DFT results

Crystal; Space group; Functional; Unit-cell volume (12 atoms) [Å³]; Volume per atom [Å³]
mercury nickel sulfide HgNi₂S₃; P3̄m1, trigonal; r2SCAN; 203.4; 16.95